First-principles data

DFT (r2SCAN) predicts that Pt<sub>2</sub>B [Pnnm] has a unit cell volume of 78.53 Å³, a number of formula units Z of 2 and a volume per atom of 13.09 Å³.